orthorhombic Li5NI2 (Immm) | r²SCAN | splitting of the top two valence bands: 0.05 eV
tetragonal VSb2 (I4/mcm), (110) biaxial strain, ε = -2% | PBEsol | density of states within about 0.2 eV of the Fermi energy: 0.788 states/eV per atom | energy relative to the unstrained structure: 12.09 meV atom⁻¹ | mean in-plane normal stress in the tension-positive convention: -5.261 GPa